{"formula": "CaRhPdGa2", "sg": "I-4m2, No. 119", "xc": "r2SCAN meta-GGA", "real part of the dielectric function at 633 nm": -6.1, "optical dielectric constant (imaginary part, 633 nm)": 20}
{"formula": "YPt2Al5", "sg": "Immm, No. 71", "xc": "r2SCAN meta-GGA", "real part of the dielectric function at 633 nm": -0.48, "optical dielectric constant (imaginary part, 633 nm)": 25}
{"formula": "SrRhIrGa2", "sg": "I-4m2, No. 119", "xc": "r2SCAN meta-GGA", "real part of the dielectric function at 633 nm": -4.7, "optical dielectric constant (imaginary part, 633 nm)": 19}
{"formula": "o-zirconium ruthenium phosphide", "xc": "r2SCAN meta-GGA", "real part of the dielectric function at 633 nm": 6.8, "optical dielectric constant (imaginary part, 633 nm)": 27}
{"formula": "Sr2InRhO6", "sg": "Fm-3m, No. 225", "xc": "r2SCAN meta-GGA", "real part of the dielectric function at 633 nm": 3.3, "optical dielectric constant (imaginary part, 633 nm)": 2.6}
{"formula": "CaAu4Sb", "sg": "F-43m, No. 216", "xc": "r2SCAN meta-GGA", "real part of the dielectric function at 633 nm": 4.2, "optical dielectric constant (imaginary part, 633 nm)": 21}
{"formula": "BaNiZnGa2", "sg": "P4/mmm, No. 123", "xc": "r2SCAN meta-GGA", "real part of the dielectric function at 633 nm": 4.0, "optical dielectric constant (imaginary part, 633 nm)": 30}
{"formula": "Sc3NbSn2C2", "sg": "P3m1", "xc": "r2SCAN meta-GGA", "real part of the dielectric function at 633 nm": 2.0, "optical dielectric constant (imaginary part, 633 nm)": 21}
{"formula": "Sc2ZrRh3Si3", "sg": "Amm2, No. 38", "xc": "r2SCAN meta-GGA", "real part of the dielectric function at 633 nm": 5.1, "optical dielectric constant (imaginary part, 633 nm)": 16}
{"formula": "NaGdRhH6", "sg": "F-43m, No. 216", "xc": "r2SCAN meta-GGA", "real part of the dielectric function at 633 nm": 0.30, "optical dielectric constant (imaginary part, 633 nm)": 2.8}
{"formula": "In8GaSn6", "sg": "R-3, No. 148", "xc": "r2SCAN meta-GGA", "real part of the dielectric function at 633 nm": -37, "optical dielectric constant (imaginary part, 633 nm)": 30}
{"formula": "V3Al", "sg": "P4/mmm", "xc": "r2SCAN meta-GGA", "real part of the dielectric function at 633 nm": 5.2, "optical dielectric constant (imaginary part, 633 nm)": 27}
{"formula": "YPd2Ga5", "sg": "Immm, No. 71", "xc": "r2SCAN meta-GGA", "real part of the dielectric function at 633 nm": -2.6, "optical dielectric constant (imaginary part, 633 nm)": 29}
{"formula": "BaCaGa2Si2", "sg": "P63/mmc, No. 194", "xc": "r2SCAN meta-GGA", "real part of the dielectric function at 633 nm": 14, "optical dielectric constant (imaginary part, 633 nm)": 12}
{"formula": "CuAl", "sg": "C2/m, No. 12", "xc": "r2SCAN meta-GGA", "real part of the dielectric function at 633 nm": -6.2, "optical dielectric constant (imaginary part, 633 nm)": 39}
{"formula": "LaSn2Te4", "sg": "Cmcm, No. 63", "xc": "r²SCAN+rVV10", "real part of the dielectric function at 633 nm": 18, "optical dielectric constant (imaginary part, 633 nm)": 19}